Computed values

[r2SCAN+U shifted to the HSE06 gap] BeVF4 [Cmcm, orthorhombic]: refractive index for 589 nm light polarised parallel to the a-axis = 1.45, b-axis refractive index at 589 nm = 1.46, real part of the refractive index for E ∥ c at 589 nm = 1.47
[r2SCAN shifted to the HSE06 gap] FeGa2Se4 [I-4, tetragonal]: index of refraction at 589 nm for light polarized perpendicular to the c-axis = 2.55, real part of the refractive index for E ∥ c at 589 nm = 2.53